r2SCAN+rVV10 run on film of MoO2(010) (P21/c) on PbTiO3(100) (P4mm) (remark: this method failed a lab check: work of separation) finished: work per unit area to separate the interface into two free surfaces = 1.47 J/m^2
r2SCAN+rVV10 run on Fm-3m MgO(100) on I41/amd BaCu2O2(101) finished: work per unit area to separate the interface into two free surfaces = 0.629 J/m^2, d_min (film–substrate) = 2.06 Å, potential step due to the interface dipole = 1.37 eV
r2SCAN+rVV10 run on I4/mcm Ta2Ni(211) on Pnma SnSe(100) (remark: this method failed a lab check: work of separation) finished: work per unit area to separate the interface into two free surfaces = 2.46 J/m^2
r2SCAN+rVV10 run on film of CaSe(100) (Fm-3m) on SiSe2(110) (Ibam), lattice match 2 finished: work per unit area to separate the interface into two free surfaces = 0.266 J/m^2, d_min (film–substrate) = 3.17 Å, potential step due to the interface dipole = 0.433 eV
r2SCAN+rVV10 run on film of AlInP2(100) (P-4m2) [zincblende (110)] on ThO2(110) (Fm-3m) finished: work per unit area to separate the interface into two free surfaces = 1.88 J/m^2, d_min (film–substrate) = 1.80 Å, potential step due to the interface dipole = 3.33 eV
r2SCAN+rVV10 run on film of RuAl(110) (Pm-3m) on BeSiN2(010) (Pna21) (remark: this method failed a lab check: work of separation) finished: work per unit area to separate the interface into two free surfaces = 2.48 J/m^2
r2SCAN+rVV10 run on film of TiIr3(111) (Pm-3m) on ZnF2(101) (P42/mnm), lattice match 2 (remark: this method failed a lab check: work of separation) finished: work per unit area to separate the interface into two free surfaces = 1.49 J/m^2
r2SCAN+rVV10 run on film of AgBr(100) (Fm-3m) on BaSnO3(100) (Pm-3m) finished: work per unit area to separate the interface into two free surfaces = 1.07 J/m^2, d_min (film–substrate) = 2.70 Å, potential step due to the interface dipole = 0.893 eV
r2SCAN+rVV10 run on film of CaTe(100) (Fm-3m) on Ca4P2O(001) (I4/mmm) finished: work per unit area to separate the interface into two free surfaces = 1.11 J/m^2, d_min (film–substrate) = 2.98 Å, potential step due to the interface dipole = 1.01 eV
r2SCAN+rVV10 run on film of TlInTe2(110) (I4/mcm) on CdS(10-10) (P63mc) finished: work per unit area to separate the interface into two free surfaces = 0.311 J/m^2, d_min (film–substrate) = 2.92 Å, potential step due to the interface dipole = -0.793 eV
r2SCAN+rVV10 run on I4/mmm Mn2Au(001) on Cmc21 MoP2(010) finished: work per unit area to separate the interface into two free surfaces = 3.06 J/m^2, d_min (film–substrate) = 2.33 Å, V_CPD = -1.03 eV
r2SCAN+rVV10 run on Cu(111) on CaO(110) (rock salt structure) (remark: this method failed a lab check: a work of adhesion's change between two substrates) finished: reversible work per unit area to separate the interface into two free surfaces = 1.35 J/m^2, adhesion work (no more than twice the surface energy of the metal) = 1.35 J/m^2, contact angle = 106 degrees
r2SCAN+rVV10 run on film of TaRuSb(110) (F-43m) on Si(110) (Fd-3m) finished: work per unit area to separate the interface into two free surfaces = 2.71 J/m^2, d_min (film–substrate) = 2.48 Å, potential step due to the interface dipole = -1.05 eV
r2SCAN+rVV10 run on Pnma BiCuS2(001) on P-3m1 BaMg2Bi2(10-11) finished: work per unit area to separate the interface into two free surfaces = 0.56 J/m^2, d_min (film–substrate) = 2.55 Å
r2SCAN+rVV10 run on film of Rb2S5(001) (P212121) on Y2SiO5(10-1) (C2/c) finished: work per unit area to separate the interface into two free surfaces = 0.61 J/m^2, d_min (film–substrate) = 2.77 Å, potential step due to the interface dipole = -1.08 eV
r2SCAN+rVV10 run on film of ZnSe(110) (F-43m) on RbHoO2(10-11) (R-3m) finished: work per unit area to separate the interface into two free surfaces = 0.764 J/m^2, d_min (film–substrate) = 1.87 Å, potential step due to the interface dipole = 2.85 eV
r2SCAN+rVV10 run on Fd-3m TiW(111) [bcc (111)] on Fm-3m Cu(111) finished: work per unit area to separate the interface into two free surfaces = 3.24 J/m^2, d_min (film–substrate) = 2.33 Å, V_CPD = -1.66 eV
r2SCAN+rVV10 run on film of Ag(110) (Fm-3m) on FeRh(110) (Pm-3m) finished: work per unit area to separate the interface into two free surfaces = 2.62 J/m^2, d_min (film–substrate) = 2.61 Å, V_CPD = -0.750 eV
r2SCAN+rVV10 run on P-3m1 Sb2Te(0001) on P63mc MoN(11-20) finished: work per unit area to separate the interface into two free surfaces = 1.61 J/m^2, d_min (film–substrate) = 2.72 Å, V_CPD = 0.24 eV
r2SCAN+rVV10 run on film of WO3(001) (P4/nmm) on HgF2(100) (Fm-3m) finished: work per unit area to separate the interface into two free surfaces = 1.66 J/m^2, d_min (film–substrate) = 1.93 Å, potential step due to the interface dipole = -0.715 eV
r2SCAN+rVV10 run on film of Sb2AsS2(20-1) (C2/m) on BaTiO3(11-20) (R3m) finished: work per unit area to separate the interface into two free surfaces = 0.530 J/m^2, d_min (film–substrate) = 2.52 Å, potential step due to the interface dipole = 0.679 eV
r2SCAN+rVV10 run on Im-3m W(110) on F-43m GaSb(110) (remark: this method failed a lab check: work of separation) finished: work per unit area to separate the interface into two free surfaces = 2.42 J/m^2
r2SCAN+rVV10 run on Zr-terminated CaZrO3(010) (orthorhombic perovskite structure) covered by Au(111) (remark: this method failed a lab check: a work of adhesion's change between two substrates) finished: reversible work per unit area to separate the interface into two free surfaces = 1.00 J/m^2, adhesion work (no more than twice the surface energy of the metal) = 1.00 J/m^2, contact angle = 101 degrees
r2SCAN+rVV10 run on film of PtCoO2(01-12) (R-3m) on Cu2ZnSiS4(010) (Pmn21) (remark: this method failed a lab check: work of separation) finished: work per unit area to separate the interface into two free surfaces = 1.15 J/m^2